CdAs2 in I4122, -2.4% biaxial strain in the (001) plane / PBEsol / lowest Γ-point phonon frequency excluding acoustic modes (imaginary reported as negative) 47.35 1/cm
K4Ni3O6 in C2/m / r2SCAN / net spin moment 0.15 μB per atom